formula; space group; system; measured; functional; result
SnSbO4; I41md; -; -; DFT (r2SCAN); "unscreened Drude plasma energy 1.85 eV; smallest eigenvalue of the unscreened plasma frequency tensor 1.09 eV; energy of the lowest-lying plasmon 1.65 eV; above-plasmon transparency window width 0.25 eV; solar absorptivity of the opaque material 71 %; visible transmittance T_vis at a film thickness of 10 nm 73 %"
Pd2Pt2WMo; Pmm2, orthorhombic; SL with (m, n) = (1, 1); -; DFT (PBEsol); heat of formation -0.28 eV per atom
cubic CdS; F-43m, cubic; strained +1.5% in shear between [110] and [001]; unstrained CdS (P63mc): thermal conductivity = 15.9 W/(m K) (287 K); PET-OMat-S (machine-learned potential); "average lattice thermal conductivity at 300 K 16.92 W/m·K; average κ_L at 300 K (isotopically pure) 17.77 W/m·K"
MgSc5Se8; F-43m; -; -; r2SCAN+rVV10; "Sc 3d contribution to N(E_F) in states per eV per Sc atom 1.00; Se 4p contribution to N(E_F) in states per eV per Se atom 0.035"
MgO; Fm-3m; Al on Mg's site next to Ti on Mg's site; -; hybrid DFT (HSE06); "magnetic moment (q = +3) 0 Bohr magnetons; magnetic moment (q = +2) 1 Bohr magnetons; magnetic moment (q = +1) 2 Bohr magnetons; magnetic moment (q = 0) 3 Bohr magnetons"
SnMn; P6/mmm, hexagonal; -; -; DFT (r2SCAN); "imaginary part of the dielectric constant due to interband transitions at 0.5 eV 58; imaginary part of the dielectric constant due to interband transitions at 0.75 eV 48; imaginary part of the dielectric constant due to interband transitions at 1 eV 40; imaginary part of the dielectric constant due to interband transitions at 1.25 eV 35; imaginary part of the dielectric constant due to interband transitions at 1.5 eV 28; imaginary part of the dielectric constant due to interband transitions at 2 eV 21"
Fe2AgRbBr8; P-3, trigonal; -; -; r2SCAN+U+rVV10; heat of formation -0.86 eV per atom
SnCrLaSrO6; Pc, monoclinic; -; -; r2SCAN+U; "size of the La NMR quadrupolar coupling C_Q 54.4 MHz; highest pure quadrupole resonance frequency of lanthanum 11.5 MHz; Cr-site V_zz -0.144 ×10²¹ V/m²; asymmetry parameter η of the Cr EFG tensor 0.97; size of the Cr NMR quadrupolar coupling C_Q 0.523 MHz; highest pure quadrupole resonance frequency of chromium 0.300 MHz"